DFT results

orthorhombic CoGaGe<sub>2</sub> (Cmcm), dilute solid solution of antimony
functional: r2SCAN
heat of solution of Sb: 0.86 eV
heat of solution of Sb at saturation: 1.13 eV
change of volume by one atom of Sb: 10.3 Å³
excess of the heat at saturation over that from the element: 0.27 eV

La2SnO2Se3 (Pnma), 119Sn Mössbauer spectrum
functional: r2SCAN
isomer shift against CaSnO3 or SnO2 (Sn): 1.63 mm/s
quadrupole splitting (Sn): 1.14 mm/s
field gradient Vzz (Sn): -13.0 ×10²¹ V/m²
field gradient's asymmetry (Sn): 0.57

monoclinic HfO<sub>2</sub> (P2<sub>1</sub>/c), pair made of a Hf vacancy defect and an O vacancy defect (Vac<sub>Hf</sub>–Vac<sub>O</sub>)
functional: r2SCAN
remark: v_Hf(-4) may not be converged
binding energy (positive if they attract) (v_Hf(-4) + v_O(+2) → v_Hf–v_O(-2)): 3.36 eV
binding energy (positive if they attract) (v_Hf(-4) + v_O(+1) → v_Hf–v_O(-3)): 1.92 eV

monoclinic CdAs<sub>2</sub> (P2<sub>1</sub>/c)
functional: r2SCAN+rVV10
nearest neighbours (As–As): 2.42 Å
nearest neighbours (Cd–As): 2.60 Å

tetragonal GaAl<sub>4</sub>N<sub>2</sub>P<sub>3</sub> (I-4m2), Pb dopant on an Al site (Pb<sub>Al</sub>) (site 1 of 2), 1 of 20 replaced
functional: CAM-B3LYP
calculated widest gap near the Fermi level: 2.841 eV
calculated gap between filled and empty levels: 2.841 eV
net spin moment of the cell: 1 μB
largest spin moment on one atom: 0.192 μB

CuPt-ordered InGaP<sub>2</sub>
functional: r2SCAN with spin–orbit coupling
valence spin splitting: 0.00 meV
conduction spin splitting: 0.00 meV

coesite (SiO<sub>2</sub>) (C2/c)
functional: r2SCAN
gap slope with pressure: 58.0 meV/GPa
calculated gap slope with log volume: -5.92 eV
calculated least direct gap slope with log volume: -8.05 eV
hydrostatic bulk modulus: 102 GPa
experimental value: bulk modulus 96 GPa (coesite, single crystal, isothermal, static compression)

tetradymite-type Sb2SeTe2 (R-3m), at 4 GPa
functional: vdW-DF3-opt2
lowest optical phonon at the zone centre (negative if imaginary): 54.21 cm⁻¹